With r2SCAN+rVV10, we obtain for Sr3GeBr2 (space group Immm) an elastic stiffness C11 of 54.5 GPa, an elastic stiffness C12 of 6.8 GPa, an elastic stiffness C13 of 18.5 GPa, an elastic stiffness C22 of 87.8 GPa, an elastic stiffness C23 of 13.9 GPa and an elastic stiffness C33 of 37.9 GPa. Calculations on Rb2As3 (space group Fmmm) with r2SCAN+rVV10 yield an elastic stiffness C11 of 22.6 GPa, an elastic stiffness C12 of 16.0 GPa, an elastic stiffness C13 of 7.4 GPa, an elastic stiffness C22 of 35.2 GPa, an elastic stiffness C23 of 11.2 GPa and an elastic stiffness C33 of 26.7 GPa. Calculations on BaPdO3 (space group C2/m) with r²SCAN yield an elastic stiffness C44 of 6.5 GPa, an elastic stiffness C55 of 22.6 GPa, an elastic stiffness C66 of 36.8 GPa, an elastic stiffness C15 of 17.3 GPa, an elastic stiffness C25 of 6.2 GPa and an elastic stiffness C35 of -1.0 GPa. With r²SCAN, we obtain for La2NiPt (space group P21/m) an elastic stiffness C11 of 88.8 GPa, an elastic stiffness C12 of 68.7 GPa, an elastic stiffness C13 of 60.0 GPa, an elastic stiffness C22 of 92.1 GPa, an elastic stiffness C23 of 61.6 GPa and an elastic stiffness C33 of 97.7 GPa.